Calculated properties

formula  space group  case  functional  remark  result
Th3As4  I-43d  temperature: 600, bands: hse06, carriers: electrons, doping: 19  r²SCAN's bands fitted to HSE06's (with spin-orbit coupling)  -  band-gap energy of the bands employed, from HSE06 with spin-orbit coupling (SOC) 0.43 eV
tetragonal ZrZnGa2  P4/mmm  -  BEEF-vdW  -  heat of formation -0.5 eV/atom
hexagonal CaSn2P2  P63/mmc  -  r²SCAN+rVV10  has imaginary modes; without LO-TO splitting  highest optical phonon frequency at Γ 332 cm-1
Au4GaSn5  Immm  -  r2SCAN  -  atomic volume 25 Å^3/atom
wurtzite CdTe  P63mc  -  r²SCAN+rVV10  -  mean coefficient of linear thermal expansion at 1000 K 4.9 ×10⁻⁶ K⁻¹; mean coefficient of linear thermal expansion at 1300 K 4.9 ×10⁻⁶ K⁻¹
orthorhombic Sc4InAl3  Pmma  -  r2SCAN  -  Sc 3d electron count per atom (filled states) 1.9; barycentre of the filled part of the Sc 3d band referenced to the Fermi energy -1.69 eV; In 5s electron count per atom (filled states) 1.1; barycentre of the filled part of the In 5s band referenced to the Fermi energy -6.32 eV; In 5p electron count per atom (filled states) 2.5; barycentre of the filled part of the In 5p band referenced to the Fermi energy -2.81 eV
tetragonal Ba2ZnN2  I4/mmm  native N interstitial (N_i), in the growth regime where the defect forms most readily  r²SCAN with HSE06 band edges  -  formation energy ΔE_f with the Fermi level at the center of the bandgap 2.03 eV
monoclinic C7H9BrCuN (1 1 1)  C2/c  terminated by H (out of CH2), with a half-occupied layer of H, HBr (out of H2Br), a half-occupied layer of C2H2, H (out of H2Br), a half-occupied layer of H, CH, 2 H, CH (out of CH2), C, 2 C, CuC, 3 H, C, N and CuCH2Br beneath, from the bulk band edges  HSE06  -  surface ionization energy 5.0 eV